Calculated properties

| Crystal | Symmetry | Functional | Cell volume V [Å³] | Number of formula units Z | Volume per atom [Å³] |
|---|---|---|---|---|---|
| C10H8Br2Cl2N2Pt | P-1 | HSE06+D3(BJ) | 321.4 | 1 | 12.85 |